triclinic Nb₂Sr₆O₁₁ (space group P1) | DFT-r2SCAN | conventional cell volume 585.6 Å³ | number of formula units Z 2